When C11b Cr2Al (+0.8% equibiaxial strain in (110)) is calculated with TM, the mean atomic volume is 12 Å³ per atom.
We ran DFT (r2SCAN) on CaLaSn (P4/nmm) and found that its unscreened Drude ħω_p is 1.71 eV, its minimum Drude plasma frequency over polarization directions is 1.62 eV, its lowest bulk plasmon energy is 11.96 eV, its fraction of incident sunlight absorbed by an opaque specimen is 56 %, its luminous transmittance of a 10 nm thick film is 29 % and its width of the hyperbolic region is 0.00 eV.
When Bi2OSe2 (Cmc2_1) is calculated with r2SCAN+rVV10, the elastic modulus c11 is 98.7 GPa, the elastic modulus c12 is 31.8 GPa, the elastic modulus c13 is 27.1 GPa, the elastic modulus c22 is 61.7 GPa, the elastic modulus c23 is 42.3 GPa and the elastic modulus c33 is 56.3 GPa.
When Sc6CBi2 (Fm-3m) is calculated with DFT (r2SCAN), the bulk elastic modulus is 75 GPa.
When TlScCr2O8 (P-3m1) is calculated with DFT (r2SCAN), the E above hull is 0.0 meV atom⁻¹, the cohesive energy is 5.17 eV/atom, the calculated density is 3.99 g/cm³ and the E_form (SOC) is -2.167 eV/atom.
We ran DFT (r2SCAN) on CaPd2As2 (I4/mmm) and found that its position of the reflectivity dip is 460 nm and its R_min at the reflectivity dip is 40 %.
We ran HSE06 + spin-orbit coupling on conduction-band electrons in chalcopyrite silver indium sulfide (I-42d) and found that its Seebeck coefficient S at room temperature and doping concentration 1e+18 cm⁻³ is -266 μV K⁻¹, its Seebeck coefficient S at room temperature and doping concentration 1e+19 cm⁻³ is -102 μV K⁻¹ and its Seebeck coefficient S at room temperature and doping concentration 1e+20 cm⁻³ is -28 μV K⁻¹.
We ran DFT (r2SCAN) on Ni31Si12 (10-11) (P321) (Ni (out of NiSi) termination above Si and, on the other side, Si (out of NiSi) termination above Ni) and found that its averaged surface energy E_surf is 2.29 J/m^2 and its mean direction-averaged surface stress (tensile positive) is 2.3 N/m.
We ran hybrid DFT (HSE06) on RbAgFe2Br8 (P-3) and found that its computed band-gap energy is 2.5 eV.
When La2MnAgC (P4/mmm) is calculated with DFT (r2SCAN), the Fermi-level DOS projected onto La 5d orbitals (per eV per La atom) is 0.92, the Fermi-level DOS projected onto La 4f orbitals (per eV per La atom) is 0.084, the Fermi-level DOS projected onto Mn 3d orbitals (per eV per Mn atom) is 0.52, the Fermi-level DOS projected onto Ag 4d orbitals (per eV per Ag atom) is 0.075 and the Fermi-level DOS projected onto C 2p orbitals (per eV per C atom) is 0.080.
We ran DFT (r2SCAN) on Nb2AuAl (P4/mmm) and found that its 400–700 nm absorption cross section per volume of a sphere in water in the small-particle limit is 15 μm²/μm³ and its 700–1350 nm absorption cross section per volume of a sphere in water in the small-particle limit is 4.6 μm²/μm³.
When Ba4LaPd3O12 (C2/m) is calculated with hybrid DFT (HSE06), the computed single-spin-channel band gap is 3.52 eV.
When hexagonal molybdenum phosphide (0001) on top of tetragonal bismuth oxyselenide (112) is calculated with r2SCAN+rVV10, the minimum atom–atom distance between film and substrate is 2.15 Å.
We ran r2SCAN+rVV10 on Sr2Ca3Bi4 (10-2) (P2_1/c) and found that its specific surface energy is 0.7 J/m^2.
We ran hybrid DFT (HSE06) on N vacancy in GaAl3N4 (Pm) (site 1a at 0.88 0 0.34) (remark: further charges may be stable) and found that its acceptor level (−/0) above Ev is 4.37 eV and its acceptor level (−/0) below Ec is 0.56 eV.
We ran r2SCAN+rVV10 on C6H20FeN14O8 (P-1) and found that its mean Fe Bader volume is 9.4 Å^3, its mean C Bader volume is 7.4 Å^3, its mean O Bader volume is 18.3 Å^3, its mean N Bader volume is 13.1 Å^3 and its mean H Bader volume is 2.6 Å^3.